Computed values

Task: estimate the r2SCAN+rVV10 result for Rb3LiSe2 (space group Ibam, No. 72).
Answer: energy separation ΔE to the next valence band 0.00 eV

Q: What does r2SCAN+rVV10 give for Tl2SrSe2 (space group R-3m)?
A: The energy separation ΔE to the next valence band is 1.26 eV.

Task: estimate the r²SCAN result for BaAu(HF2)F4 (space group P-1, No. 2).
Answer: energy separation ΔE to the next valence band 0.09 eV

Task: estimate the r²SCAN result for KCaAlH6 (space group P312, No. 149).
Answer: energy separation ΔE to the next valence band 0.00 eV

Task: estimate the r2SCAN+rVV10 result for (C6H10N2)Cl2 (space group P-1).
Answer: energy separation ΔE to the next valence band 0.31 eV

Task: estimate the r²SCAN result for ZnAl4O7 (space group C2/c, No. 15).
Answer: energy separation ΔE to the next valence band 0.00 eV

Q: What does r2SCAN+rVV10 give for C16H19BrO3S (space group P-1, No. 2)?
A: The energy separation ΔE to the next valence band is 0.21 eV.

Task: estimate the r2SCAN+rVV10 result for Tl2AgTaS4 (space group P2_1/c, No. 14).
Answer: energy separation ΔE to the next valence band 0.00 eV

Task: estimate the r²SCAN result for calcio-olivine (Ca2SiO4).
Answer: energy separation ΔE to the next valence band 0.00 eV

Task: estimate the r2SCAN+rVV10 result for Cs3TlBr4 (space group P2/c, No. 13).
Answer: energy separation ΔE to the next valence band 0.00 eV

Task: estimate the r2SCAN+rVV10 result for C7H6N6O2 (space group P-1, No. 2).
Answer: energy separation ΔE to the next valence band 0.00 eV

Q: What does r2SCAN+rVV10 give for Li2Ba2SbAs (space group P-6m2, No. 187)?
A: The energy separation ΔE to the next valence band is 0.00 eV.

Task: estimate the r²SCAN result for GaAl3N4 (space group Pm, No. 6).
Answer: energy separation ΔE to the next valence band 0.00 eV

Q: What does r2SCAN+U give for LiCoPdO4 (space group Imma, No. 74)?
A: The energy separation ΔE to the next valence band is 0.00 eV.

Q: What does r²SCAN give for Be2GeSiP4 (space group I-4, No. 82)?
A: The energy separation ΔE to the next valence band is 0.00 eV.

Q: What does r²SCAN give for Sr2ScAsO6 (space group Fm-3m, No. 225)?
A: The energy separation ΔE to the next valence band is 0.00 eV.